Calculated properties

Calculations on Sr2IrPtCN [F222] with r²SCAN+SOC yield a formation energy of -0.57 eV per atom.
Calculations on Hf6CN2 [P-31m] (-1.5% biaxial strain in (10-10), no Poisson relaxation) with r²SCAN-L yield a density of states within about 0.2 eV of the Fermi level of 0.808 states/eV per atom.
Calculations on RbLiHfSe3 [P2_1/m] with r²SCAN+rVV10 shifted to the HSE06 gap yield a refractive index at 589 nm (at 19° from a) of 2.44, a refractive index at 589 nm (at 40° from c) of 2.68 and a refractive index at 589 nm (along b) of 3.06.
Calculations on SrInAlTe4 [P4/nbm] with HSE06+SOC yield a undoped Seebeck coefficient with scattering by density of states (900 K) of -709 μV/K.